Simulation summary

formula; space group; case; theory; remark; work function [eV]; measured
CuGa2AsTe2; -; (100) film, about 10 Å thick (on the ordered crystal's own axes), with Sb for the outermost As; GGA-PBEsol; -; 4.08; -
W2B3; Imm2; (100) surface, 12.1 Å film; HSE; -; 5.06; -
Ir2O2F3; -; (001) slab, film thickness ~11 Å, plane indexed on the ordered lattice, Cl replacing the outermost F atoms; r²SCAN; doubtful; 6.50; -
Cd4Pt; Im-3m; (110) face; r²SCAN; -; 3.91; -
LaMg2AuGa; I4mm; (112) surface, ending in Au over LaMg2; r²SCAN; -; 3.54; -
Zr5Sn3Se; P63/mcm; (10-10) surface, ending in ZrSnSe over Zr; r²SCAN; -; 4.16; -
CuFe3; Fm-3m; (110) face; r²SCAN; -; 4.71; -
Ga2In2La3; C2/m; (010) face, slab thickness = 10.4 Å; r²SCAN; -; 3.03; -
Al5Ni2Pt2Ru; P4mm; (110) face, slab thickness = 8.5 Å; GGA-PBEsol; -; 4.86; -
Zr5Si3N; P63/mcm; (0001) face, Zr2N-terminated, with Zr3Si3 beneath; r²SCAN; -; 2.56; -
GaCoGe; -; (110) slab, film thickness ~10 Å, plane indexed on the ordered lattice, Ni replacing the outermost Co atoms; AM05; -; 4.47; -
Heusler AlMnNi2; -; (111) face, terminated by a half-occupied layer of Ni, with Al beneath; r²SCAN; -; 4.26; -
Al4CoFe3; Cmmm; (210) face; r²SCAN; -; 4.70; -
Sc5O6; C2/m; (11-1) face; r²SCAN; -; 2.96; -
Mg6GaSn2; Immm; (013) surface; r²SCAN; -; 3.79; -
MoW2Ta; -; (010) slab, film thickness ~11 Å, plane indexed on the ordered lattice, Ti replacing the outermost Mo atoms; GGA-PBEsol; -; 4.77; -
Hf3Al3C5; P63/mmc; (10-11) surface, ending in Al (out of AlC) over C, Al (out of HfAl2), C (out of AlC), Al (out of HfAlC), C, Hf, HfC (out of HfAlC), Al (out of AlC), C, HfAl (out of HfAl2), C, C (out of AlC), AlC (out of HfAlC) and C; r²SCAN; -; 3.33; -
SrAu2Ge2; I4/mmm; (101) surface, ending in Sr over Au; r²SCAN; -; 2.06; -
La3Sn7; Cmmm; (001) surface, ending in La3Sn2 over 5 Sn; r²SCAN; -; 3.04; -
Ti6CO3N2; C2/m; (20-1) surface, ending in half a plane of O over 3 Ti; r²SCAN; -; 4.77; -
fcc La; -; (100) face; r²SCAN; -; 2.71; La (α, hexagonal, P63/mmc): work function 3.5 eV
Ga10NiCe2; I4/mmm; (001) face; r²SCAN; -; 4.20; -
RuNb8; I4/mmm; (101) face, slab thickness = 12.3 Å; GAM; -; 3.54; -
PbAgLu; P-62m; (11-21) face, terminated by 2 Pb, with 2 Lu beneath; r²SCAN; -; 4.14; -
TlMgY; P-62m; (0001) face, Y3Tl-terminated, with Mg3Tl2 beneath; r²SCAN; -; 3.53; -
V5Ti; P-1; (101) face; r²SCAN; -; 3.70; -
Zr3As2; Pnma; (001) face, slab thickness = 10.1 Å; DFT-LDA; -; 4.17; -
GaPt6Er; P4/mmm; (111) face; r²SCAN; -; 4.39; -
HgCuPd2; P4/mmm; (001) face; r²SCAN; -; 4.27; -
Ti6C3O2; C2/m; (131) face; r²SCAN; -; 3.15; -
Nb3Ti7; C2/m; (100) face, slab thickness = 13.0 Å; HSE; -; 3.75; -
hexagonal Sb2Te; -; (0001) face, Sb-terminated, with Sb and Sb beneath; r2SCAN+rVV10; -; 4.41; -